Simulation summary

ScZrAu2 (P4/mmm) was studied in DFT-r2SCAN, where its absorption of a small sphere in water (400 to 700 nm) equals 25 μm²/μm³ and its absorption of a small sphere in water (700 to 1350 nm) equals 7.4 μm²/μm³.

YRhAs (No. 62) was studied in DFT-r2SCAN, where its absorption of a small sphere in water (400 to 700 nm) equals 13 μm²/μm³ and its absorption of a small sphere in water (700 to 1350 nm) equals 5.4 μm²/μm³.

Within DFT-r2SCAN, Ti2PtCu2AuZn2 (P-4m2) is found to have an absorption of a small sphere in water (400 to 700 nm) of 16 μm²/μm³ and an absorption of a small sphere in water (700 to 1350 nm) of 5.3 μm²/μm³.

Nb4GeC2As (No. 187) was studied in DFT-r2SCAN, where its absorption of a small sphere in water (400 to 700 nm) equals 13 μm²/μm³ and its absorption of a small sphere in water (700 to 1350 nm) equals 4.0 μm²/μm³.

Within DFT-r2SCAN, SrRhAgGe (P4/nmm) is found to have an absorption of a small sphere in water (400 to 700 nm) of 24 μm²/μm³ and an absorption of a small sphere in water (700 to 1350 nm) of 7.1 μm²/μm³.

ZrMn2Ge2 (I4/mmm) was studied in DFT-r2SCAN, where its absorption of a small sphere in water (400 to 700 nm) equals 16 μm²/μm³ and its absorption of a small sphere in water (700 to 1350 nm) equals 5.8 μm²/μm³.

W3B2 (No. 71) was studied in DFT-r2SCAN, where its absorption of a small sphere in water (400 to 700 nm) equals 13 μm²/μm³ and its absorption of a small sphere in water (700 to 1350 nm) equals 3.8 μm²/μm³.

BaRh3GeB (No. 63) was studied in DFT-r2SCAN, where its absorption of a small sphere in water (400 to 700 nm) equals 16 μm²/μm³ and its absorption of a small sphere in water (700 to 1350 nm) equals 5.0 μm²/μm³.

SrCuZn2Al (No. 44) was studied in DFT-r2SCAN, where its absorption of a small sphere in water (400 to 700 nm) equals 25 μm²/μm³ and its absorption of a small sphere in water (700 to 1350 nm) equals 3.9 μm²/μm³.

ZrV (P4/nmm) was studied in DFT-r2SCAN, where its absorption of a small sphere in water (400 to 700 nm) equals 12 μm²/μm³ and its absorption of a small sphere in water (700 to 1350 nm) equals 4.5 μm²/μm³.

Within DFT-r2SCAN, HfNb2Ga4 (I4/mmm) is found to have an absorption of a small sphere in water (400 to 700 nm) of 12 μm²/μm³ and an absorption of a small sphere in water (700 to 1350 nm) of 4.7 μm²/μm³.

Within DFT-r2SCAN, WRhB (No. 63) is found to have an absorption of a small sphere in water (400 to 700 nm) of 10 μm²/μm³ and an absorption of a small sphere in water (700 to 1350 nm) of 3.0 μm²/μm³.

Within r²SCAN+rVV10, Ba5SiAt4 (No. 87) is found to have an absorption of a small sphere in water (400 to 700 nm) of 21 μm²/μm³ and an absorption of a small sphere in water (700 to 1350 nm) of 14 μm²/μm³.

LaScGe (P4/nmm) was studied in DFT-r2SCAN, where its absorption of a small sphere in water (400 to 700 nm) equals 13 μm²/μm³ and its absorption of a small sphere in water (700 to 1350 nm) equals 5.2 μm²/μm³.

Within DFT-r2SCAN, Ca3Ni2P3 (Cmcm) is found to have an absorption of a small sphere in water (400 to 700 nm) of 17 μm²/μm³ and an absorption of a small sphere in water (700 to 1350 nm) of 12 μm²/μm³.

Within DFT-r2SCAN, Mn2CoNi (No. 123) is found to have an absorption of a small sphere in water (400 to 700 nm) of 12 μm²/μm³ and an absorption of a small sphere in water (700 to 1350 nm) of 5.6 μm²/μm³.